Calculated properties

VCuZnAl (P4mm); r2SCAN; shear modulus G: 54.4 GPa; Young's modulus (Y): 143 GPa; Poisson ratio: 0.31; ρ_calc: 6.40 g/cm^3; bulk modulus: 126 GPa; AU: 6.9
SrMo₆Se₆ (P-3); r2SCAN+rVV10; shear modulus G: 29 GPa; Young's modulus (Y): 72 GPa
Rb₂PaUS₆ (Fm-3m); r2SCAN+rVV10; shear modulus G: 34.5 GPa; Young's modulus (Y): 88.6 GPa; Poisson ratio: 0.28; ρ_calc: 4.88 g/cm^3; bulk modulus: 68.5 GPa; AU: 1.9
Fe₃PtAl₄ (P4/mmm); r2SCAN; shear modulus G: 87.5 GPa; Young's modulus (Y): 217 GPa; Poisson ratio: 0.24; ρ_calc: 7.63 g/cm^3; bulk modulus: 138 GPa; AU: 0.82
CuGa (C2/m); r2SCAN; shear modulus G: 56.7 GPa; Young's modulus (Y): 146 GPa; Poisson ratio: 0.29; ρ_calc: 7.96 g/cm^3; bulk modulus: 114 GPa; AU: 0.20
FeB-type titanium monosilicide (Pnma); r2SCAN+rVV10; shear modulus G: 108 GPa; Young's modulus (Y): 264 GPa; vs lab value: Young's modulus = 214.84 GPa
CaZn2P2 (P-3m1); r2SCAN+rVV10; shear modulus G: 51 GPa; Young's modulus (Y): 126 GPa
Cu4TeS (C2221); r2SCAN+rVV10; shear modulus G: 24 GPa; Young's modulus (Y): 66 GPa
Ca₃Ac₂Si₄ (P2₁/c); r2SCAN; shear modulus G: 38 GPa; Young's modulus (Y): 92 GPa
Ba3Sr2In3 (Immm); r2SCAN; shear modulus G: 12.7 GPa; Young's modulus (Y): 31.1 GPa; Poisson ratio: 0.23; ρ_calc: 4.50 g/cm^3; bulk modulus: 18.8 GPa; AU: 0.53
W₃MnSi₈ (P4/mmm); r2SCAN; shear modulus G: 186 GPa; Young's modulus (Y): 434 GPa
CoRh₃Zn₄ (Im-3m); r2SCAN; shear modulus G: 78 GPa; Young's modulus (Y): 204 GPa